Calculated properties

When Rb2CuTaS4 (space group Fddd) is calculated with r2SCAN+rVV10, the conventional cell volume is 1758 Å³, the number of formula units Z is 8 and the volume per atom is 27.47 Å³.

When Ca3NiP2 (space group Pnma) is calculated with r2SCAN+rVV10, the conventional cell volume is 507.8 Å³ and the number of atoms in the cell is 24.

We ran r2SCAN+rVV10 on indium monotelluride (space group C2/m) and found that its conventional cell volume (24 atoms) is 851.5 Å³.

We ran r2SCAN+rVV10 on tungsten difluoride dioxide (space group Fmm2) and found that its conventional cell volume is 248.4 Å³, its number of formula units Z is 4 and its volume per atom is 12.42 Å³.

When Cs2CoAsI (space group Ima2) is calculated with PET-OMat-S (machine-learned potential), the conventional cell volume is 802.8 Å³ and the number of formula units Z is 4.

When Lu2AsTe (space group R-3m) is calculated with r2SCAN+rVV10, the conventional cell volume (hexagonal axes) is 296.6 Å³ and the number of formula units Z is 3.

When YZn3GaBi4 (space group P1) is calculated with r2SCAN+rVV10, the conventional cell volume is 1850 Å³, the number of atoms in the cell is 72 and the volume per atom is 25.69 Å³.

We ran r2SCAN on BaZnSe2 (space group Cmc21) and found that its conventional cell volume is 451.2 Å³ and its number of formula units Z is 4.

We ran LAK on hexagonal chromium disilicide and found that its conventional cell volume is 105.6 Å³, its number of formula units Z is 3 and its volume per atom is 11.73 Å³.

We ran PBE on YCu (space group Pm-3m) and found that its conventional cell volume (Z = 1) is 42.23 Å³ and its volume per atom is 21.11 Å³.

We ran r2SCAN on Dy3NiGaSe7 (space group P6_3) and found that its conventional cell volume is 556.3 Å³, its number of atoms in the cell is 24 and its volume per atom is 23.18 Å³.

We ran WC on Al2NP (space group Pmc2_1) and found that its conventional cell volume is 119.4 Å³ and its number of formula units Z is 2.

We ran r2SCAN on L10 VPt and found that its conventional cell volume is 28.00 Å³ and its number of atoms in the cell is 2.

When HfVO4 (space group Cmmm) is calculated with PBE, the conventional cell volume is 136.6 Å³ and the number of atoms in the cell is 12.

When HfFe7Co8 (space group Pm-3m) is calculated with r2SCAN, the conventional cell volume is 192.0 Å³ and the number of atoms in the cell is 16.

When YAl2 (space group P6/mmm) is calculated with HSE06, the conventional cell volume is 62.42 Å³ and the number of formula units Z is 1.

When Mo2PtCu (space group Pmm2) is calculated with PET-OMat-S (machine-learned potential), the conventional cell volume (Z = 1) is 58.75 Å³ and the volume per atom is 14.69 Å³.

We ran r2SCAN+U on BaMo2(PO4)3 (space group R-3c) and found that its conventional cell volume (hexagonal axes, 108 atoms) is 1544 Å³.

We ran LDA on L12 PdCu3 (space group Pm-3m) and found that its conventional cell volume (Z = 1) is 47.37 Å³.

When Mg3Pt2ZnGa3 (space group P-62m) is calculated with r2SCAN, the conventional cell volume is 146.1 Å³ and the number of formula units Z is 1.

We ran PET-OMat-S+D3(BJ) (machine-learned potential) on layered hexagonal AlN (space group P63/mmc) and found that its conventional cell volume (4 atoms) is 38.74 Å³.

We ran MACE-MPA-0 (machine-learned potential) on In3GaAl2Sb6 (space group P-4m2) and found that its conventional cell volume (Z = 1) is 393.9 Å³.

We ran LDA on HfTi2S2Se4 (space group P3m1) and found that its conventional cell volume is 183.7 Å³, its number of atoms in the cell is 9 and its volume per atom is 20.42 Å³.

When Mg2Zn5O7 (space group R3m) is calculated with MACE-MPA-0 (machine-learned potential), the conventional cell volume (hexagonal axes) is 519.3 Å³ and the number of formula units Z is 3.